Simulation summary

formula & symmetry & case & theory & midgap formation energy [eV] \\
\hline
ordered Cd$_{0.75}$Zn$_{0.25}$S & No. 215 & aluminum substituting for zinc, in the growth limit that most favours this defect & r2SCAN with HSE06 band edges & -0.76 \\
MgZn3Se4 & I-42m & interstitial H, in the growth that favours it most & r2SCAN with HSE06 band edges & 1.95 \\